DFT results

Within GFN1-xTB (tight binding), SnSi2 [P3m1] is found to have a unit-cell volume of 151.2 Å³ and a number of formula units Z of 2.

Within r2SCAN+rVV10, C49 titanium disilicide is found to have a unit-cell volume (Z = 4) of 168.8 Å³.

ilmenite nickel titanate [No. 148] was studied in MACE-MPA-0 (machine-learned potential), where its unit-cell volume (hexagonal axes, 30 atoms) equals 313.3 Å³ and its volume per atom equals 10.44 Å³.

Within r²SCAN, Ru₃Ir [No. 25] is found to have a unit-cell volume (4 atoms) of 54.91 Å³.

InGaY4N6 [Cm] was studied in GGA-PBEsol, where its unit-cell volume (24 atoms) equals 373.9 Å³ and its volume per atom equals 15.58 Å³.

Within r²SCAN, K₂MgV₄O₁₂ [No. 198] is found to have a unit-cell volume of 1081 Å³, a number of formula units Z of 4 and a volume per atom of 14.22 Å³.

Ga₃AlAs₄ [No. 156] was studied in MACE-MPA-0 (machine-learned potential), where its unit-cell volume equals 189.2 Å³ and its number of formula units Z equals 1.

HfSTe [No. 216] was studied in PET-OMat-S (machine-learned potential), where its unit-cell volume equals 1355 Å³ and its number of formula units Z equals 16.

Within r2SCAN+rVV10, Tl₂ZrBr₅F [No. 107] is found to have a unit-cell volume of 542.2 Å³ and a number of atoms in the cell of 18.

Cd₂ScSbO₆ [No. 146] was studied in r²SCAN, where its unit-cell volume (hexagonal axes, 30 atoms) equals 365.7 Å³.

MgZn₄S₄Se [No. 160] was studied in SOGGA, where its unit-cell volume (hexagonal axes) equals 608.8 Å³ and its number of formula units Z equals 3.

Within GGA-PBEsol, Pb₄SSe₂Te [No. 22] (remark: doubtful: it relaxed to a cell whose proportions differ from the given one's by over 8%) is found to have a unit-cell volume of 932.0 Å³ and a number of formula units Z of 4.

La₄Zn₂TaVO₁₂ [No. 2] was studied in r2SCAN+U, where its unit-cell volume equals 254.2 Å³ and its number of atoms in the cell equals 20.

Within GGA-PBEsol, YTaMo₄ [No. 216] is found to have a unit-cell volume (Z = 4) of 427.8 Å³ and a volume per atom of 17.83 Å³.

CaCr₄O₈ [No. 166] was studied in GGA-PBEsol, where its unit-cell volume (hexagonal axes) equals 474.1 Å³ and its number of atoms in the cell equals 39.

Sc₄GeN₃ [No. 194] was studied in r²SCAN, where its unit-cell volume (16 atoms) equals 213.1 Å³.